DFT results

When β-beryllium diiodide is calculated with vdW-DF3-opt2, the unit cell volume (Z = 32) is 3074 Å³.
When magnesium metagermanate (MgGeO3) (P4mm) is calculated with LDA, the unit cell volume is 55.43 Å³, the number of atoms in the cell is 5 and the volume per atom is 11.09 Å³.
We ran AM05 on CrAl12 (Im-3) and found that its volume of the conventional unit cell (26 atoms) is 413.0 Å³.
When PbHgF6 (I4_122) is calculated with PBEsol, the cell volume (32 atoms) is 417.3 Å³.
We ran r2SCAN on Ni5Zn3Al2 (P4/mmm) and found that its unit cell volume (Z = 1) is 116.4 Å³ and its volume per atom is 11.64 Å³.
When CrCo7 (P-6m2) is calculated with r2SCAN, the volume of the unit cell is 86.88 Å³ and the number of atoms in the cell is 8.
We ran LDA on NbCo2 (Fd-3m) and found that its cell volume V is 288.0 Å³ and its number of formula units Z is 8.
When dipalladium silicide (Pd2Si) (Fm-3m) is calculated with PET-OMat-S (machine-learned potential), the volume of the conventional unit cell (12 atoms) is 187.8 Å³.
When Pt2ZnGa (Fm-3m) is calculated with r2SCAN+rVV10, the unit cell volume (16 atoms) is 228.3 Å³ and the volume per atom is 14.27 Å³.
When C24H32CuN8O4S2 (P-1) is calculated with r2SCAN+rVV10, the cell volume V (Z = 1) is 659.6 Å³ and the volume per atom is 9.290 Å³.
When BaInO3 (Pm-3m) is calculated with HSE06, the conventional cell volume (5 atoms) is 73.99 Å³.
We ran PET-OMat-S (machine-learned potential) on ordered BaGaAlSe2.5S1.5 (P1) and found that its volume of the unit cell is 405.1 Å³, its number of atoms in the cell is 14 and its volume per atom is 28.94 Å³.